First-principles data

FeSbTe (P2_1/c) / HSE06 hybrid DFT / shortest Fe nearest-neighbour distance: 2.461 Å / longest Fe–neighbour distance in the first coordination sphere: 2.599 Å